{"compound": "cubic Ag1 Br6 Fr2 Lu1", "space_group": "Fm-3m", "method": "r2SCAN+D3(BJ)-ATM", "cell volume V (40 atoms) [Å³]": 1388}
{"compound": "tetragonal osmium dioxide", "space_group": "P4_2/mnm", "method": "rVV10", "cell volume V (6 atoms) [Å³]": 66.84}